First-principles data

r2SCAN shifted to the HSE06 gap run on LiSr3OsO6 (R-3c) finished: no(589 nm) = 2.14, nc(589 nm) = 2.25